* Ag2ZnIn2S5 (Cm), holes: HSE06 with spin–orbit coupling thermopower at 300 K for a doping level of 1e+18 cm⁻³ 532 uV/K, thermopower at 300 K for a doping level of 1e+19 cm⁻³ 334 uV/K, thermopower at 300 K for a doping level of 1e+20 cm⁻³ 140 uV/K, thermopower at 300 K for a doping level of 1e+21 cm⁻³ 23 uV/K
* monoclinic barium indium fluoride (BaIn$_2$F$_8$) (No. 12), holes: r²SCAN with spin–orbit coupling (remark: The holes are so heavy that they may hop rather than move in bands, which the calculation assumes) thermopower at 300 K for a doping level of 1e+18 cm⁻³ 766 uV/K, thermopower at 300 K for a doping level of 1e+19 cm⁻³ 568 uV/K, thermopower at 300 K for a doping level of 1e+20 cm⁻³ 369 uV/K, thermopower at 300 K for a doping level of 1e+21 cm⁻³ 172 uV/K
* hexagonal GaSrSbO (No. 186), holes: r²SCAN with spin–orbit coupling thermopower at 300 K for a doping level of 1e+18 cm⁻³ 370 uV/K, thermopower at 300 K for a doping level of 1e+19 cm⁻³ 187 uV/K, thermopower at 300 K for a doping level of 1e+20 cm⁻³ 61 uV/K
* monoclinic TeSeO$_4$ (No. 9), holes: HSE06 with spin–orbit coupling thermopower at 300 K for a doping level of 1e+18 cm⁻³ 676 uV/K, thermopower at 300 K for a doping level of 1e+19 cm⁻³ 478 uV/K, thermopower at 300 K for a doping level of 1e+20 cm⁻³ 284 uV/K, thermopower at 300 K for a doping level of 1e+21 cm⁻³ 110 uV/K
* triclinic monocalcium phosphate (No. 2), holes: r²SCAN with spin–orbit coupling (remark: The holes are so heavy that they may hop rather than move in bands, which the calculation assumes) thermopower at 300 K for a doping level of 1e+18 cm⁻³ 748 uV/K, thermopower at 300 K for a doping level of 1e+19 cm⁻³ 550 uV/K, thermopower at 300 K for a doping level of 1e+20 cm⁻³ 352 uV/K, thermopower at 300 K for a doping level of 1e+21 cm⁻³ 159 uV/K
* monoclinic tantalum pentoxide (No. 5), electrons in the conduction band: HSE06 with spin–orbit coupling thermopower at 300 K for a doping level of 1e+18 cm⁻³ -583 uV/K, thermopower at 300 K for a doping level of 1e+19 cm⁻³ -385 uV/K, thermopower at 300 K for a doping level of 1e+20 cm⁻³ -198 uV/K, thermopower at 300 K for a doping level of 1e+21 cm⁻³ -72 uV/K
* rhombohedral rubidium platinum sulfide (RbPt$_2$S$_3$) (No. 166), electrons in the conduction band: HSE06 with spin–orbit coupling thermopower at 300 K for a doping level of 1e+18 cm⁻³ -528 uV/K, thermopower at 300 K for a doping level of 1e+19 cm⁻³ -331 uV/K, thermopower at 300 K for a doping level of 1e+20 cm⁻³ -151 uV/K, thermopower at 300 K for a doping level of 1e+21 cm⁻³ -42 uV/K
* α-Ce(SO$_4$)$_2$·4H$_2$O, holes: HSE06 with spin–orbit coupling (remark: The holes are so heavy that they may hop rather than move in bands, which the calculation assumes) thermopower at 300 K for a doping level of 1e+18 cm⁻³ 768 uV/K, thermopower at 300 K for a doping level of 1e+19 cm⁻³ 570 uV/K, thermopower at 300 K for a doping level of 1e+20 cm⁻³ 371 uV/K, thermopower at 300 K for a doping level of 1e+21 cm⁻³ 172 uV/K
* monoclinic ordered Ba$_{0.75}$Sr$_{0.25}$MgF$_4$ (No. 8), electrons in the conduction band: r²SCAN with spin–orbit coupling thermopower at 300 K for a doping level of 1e+18 cm⁻³ -418 uV/K, thermopower at 300 K for a doping level of 1e+19 cm⁻³ -226 uV/K, thermopower at 300 K for a doping level of 1e+20 cm⁻³ -74 uV/K
* rhombohedral rubidium platinum selenide (RbPt$_2$Se$_3$) (No. 166), holes: HSE06 with spin–orbit coupling thermopower at 300 K for a doping level of 1e+18 cm⁻³ 599 uV/K, thermopower at 300 K for a doping level of 1e+19 cm⁻³ 402 uV/K, thermopower at 300 K for a doping level of 1e+20 cm⁻³ 213 uV/K, thermopower at 300 K for a doping level of 1e+21 cm⁻³ 72 uV/K
* rhombohedral sodium strontium bismuth oxide (NaSr$_3$BiO$_6$) (No. 167), holes: r²SCAN with spin–orbit coupling thermopower at 300 K for a doping level of 1e+18 cm⁻³ 722 uV/K, thermopower at 300 K for a doping level of 1e+19 cm⁻³ 523 uV/K, thermopower at 300 K for a doping level of 1e+20 cm⁻³ 327 uV/K, thermopower at 300 K for a doping level of 1e+21 cm⁻³ 146 uV/K
* orthorhombic strontium zinc zirconium sulfide (Sr$_2$ZnZrS$_5$) (No. 36), electrons in the conduction band: HSE06 with spin–orbit coupling thermopower at 300 K for a doping level of 1e+18 cm⁻³ -501 uV/K, thermopower at 300 K for a doping level of 1e+19 cm⁻³ -306 uV/K, thermopower at 300 K for a doping level of 1e+20 cm⁻³ -126 uV/K, thermopower at 300 K for a doping level of 1e+21 cm⁻³ -19 uV/K
* skutterudite iridium triarsenide, electrons in the conduction band: r²SCAN with spin–orbit coupling (remark: The undoped crystal's own electrons and holes change the coefficient by 10 μV/K or more up to 10¹⁹ per cm³ at 600 K and up to 10¹⁹ at 900 K, and the second set's often at heavier doping and lower temperature too. Those values, of which some even have their sign reversed, hang on the gap, and on giving electrons and holes the same relaxation time. r2SCAN usually makes a gap too narrow. HSE06 gives these bands a gap of 0.78 eV) thermopower at 300 K for a doping level of 1e+18 cm⁻³ -625 uV/K, thermopower at 300 K for a doping level of 1e+19 cm⁻³ -429 uV/K, thermopower at 300 K for a doping level of 1e+20 cm⁻³ -247 uV/K, thermopower at 300 K for a doping level of 1e+21 cm⁻³ -92 uV/K
* orthorhombic zirconium tin selenide (ZrSn$_2$Se$_4$) (No. 55), holes: HSE06 with spin–orbit coupling thermopower at 300 K for a doping level of 1e+18 cm⁻³ 471 uV/K, thermopower at 300 K for a doping level of 1e+19 cm⁻³ 276 uV/K, thermopower at 300 K for a doping level of 1e+20 cm⁻³ 108 uV/K, thermopower at 300 K for a doping level of 1e+21 cm⁻³ 36 uV/K
* tetragonal niobium boride (Nb$_3$B$_2$) (No. 127), electrons in the conduction band: r²SCAN with spin–orbit coupling (remark: The undoped crystal's own electrons and holes change the coefficient by 10 μV/K or more up to 10²¹ per cm³ at 300 K, up to 10²¹ at 600 K and up to 10²¹ at 900 K, and the second set's often at heavier doping and lower temperature too. Those values, of which some even have their sign reversed, hang on the overlap, and on giving electrons and holes the same relaxation time. r2SCAN can close a real gap) thermopower at 300 K for a doping level of 1e+18 cm⁻³ 5 uV/K, thermopower at 300 K for a doping level of 1e+19 cm⁻³ 5 uV/K, thermopower at 300 K for a doping level of 1e+20 cm⁻³ 5 uV/K, thermopower at 300 K for a doping level of 1e+21 cm⁻³ 6 uV/K
* orthorhombic barium strontium tin sulfide (Ba$_2$SrSnS$_4$) (No. 74), electrons in the conduction band: HSE06 with spin–orbit coupling thermopower at 300 K for a doping level of 1e+18 cm⁻³ -402 uV/K, thermopower at 300 K for a doping level of 1e+19 cm⁻³ -214 uV/K, thermopower at 300 K for a doping level of 1e+20 cm⁻³ -96 uV/K, thermopower at 300 K for a doping level of 1e+21 cm⁻³ -43 uV/K
* LuAP perovskite, electrons in the conduction band: r²SCAN with spin–orbit coupling thermopower at 300 K for a doping level of 1e+18 cm⁻³ -510 uV/K, thermopower at 300 K for a doping level of 1e+19 cm⁻³ -322 uV/K, thermopower at 300 K for a doping level of 1e+20 cm⁻³ -177 uV/K, thermopower at 300 K for a doping level of 1e+21 cm⁻³ -67 uV/K
* triclinic sodium aluminum oxide (Na$_7$Al$_3$O$_8$) (No. 2), holes: r²SCAN with spin–orbit coupling (remark: The holes are so heavy that they may hop rather than move in bands, which the calculation assumes) thermopower at 300 K for a doping level of 1e+18 cm⁻³ 758 uV/K, thermopower at 300 K for a doping level of 1e+19 cm⁻³ 560 uV/K, thermopower at 300 K for a doping level of 1e+20 cm⁻³ 361 uV/K, thermopower at 300 K for a doping level of 1e+21 cm⁻³ 160 uV/K
* tetragonal ordered Ba$_{0.5}$Sr$_{0.5}$CuSF (No. 99), electrons in the conduction band: r²SCAN with spin–orbit coupling thermopower at 300 K for a doping level of 1e+18 cm⁻³ -477 uV/K, thermopower at 300 K for a doping level of 1e+19 cm⁻³ -283 uV/K, thermopower at 300 K for a doping level of 1e+20 cm⁻³ -115 uV/K, thermopower at 300 K for a doping level of 1e+21 cm⁻³ -21 uV/K
* rhombohedral YScB$_2$O$_6$ (No. 148), holes: HSE06 with spin–orbit coupling thermopower at 300 K for a doping level of 1e+18 cm⁻³ 723 uV/K, thermopower at 300 K for a doping level of 1e+19 cm⁻³ 525 uV/K, thermopower at 300 K for a doping level of 1e+20 cm⁻³ 329 uV/K, thermopower at 300 K for a doping level of 1e+21 cm⁻³ 150 uV/K
* orthorhombic GaLaOS$_2$ (No. 57), electrons in the conduction band: r²SCAN with spin–orbit coupling thermopower at 300 K for a doping level of 1e+18 cm⁻³ -482 uV/K, thermopower at 300 K for a doping level of 1e+19 cm⁻³ -287 uV/K, thermopower at 300 K for a doping level of 1e+20 cm⁻³ -116 uV/K
* triclinic CaPO$_3$F·2H$_2$O (No. 2), electrons in the conduction band: HSE06 with spin–orbit coupling thermopower at 300 K for a doping level of 1e+18 cm⁻³ -410 uV/K, thermopower at 300 K for a doping level of 1e+19 cm⁻³ -219 uV/K, thermopower at 300 K for a doping level of 1e+20 cm⁻³ -71 uV/K
* triclinic selenium disulfide (No. 1), holes: r²SCAN with spin–orbit coupling thermopower at 300 K for a doping level of 1e+18 cm⁻³ 625 uV/K, thermopower at 300 K for a doping level of 1e+19 cm⁻³ 427 uV/K, thermopower at 300 K for a doping level of 1e+20 cm⁻³ 236 uV/K, thermopower at 300 K for a doping level of 1e+21 cm⁻³ 75 uV/K
* hexagonal lead selenide (No. 186), holes: r²SCAN with spin–orbit coupling (remark: The undoped crystal's own electrons and holes change the coefficient by 10 μV/K or more up to 10¹⁸ per cm³ at 300 K, up to 10¹⁹ at 600 K and up to 10²⁰ at 900 K, and the second set's often at heavier doping and lower temperature too. Those values, of which some even have their sign reversed, hang on the gap, and on giving electrons and holes the same relaxation time. r2SCAN usually makes a gap too narrow. HSE06 gives these bands a gap of 0.11 eV) thermopower at 300 K for a doping level of 1e+18 cm⁻³ 67 uV/K, thermopower at 300 K for a doping level of 1e+19 cm⁻³ 114 uV/K, thermopower at 300 K for a doping level of 1e+20 cm⁻³ 69 uV/K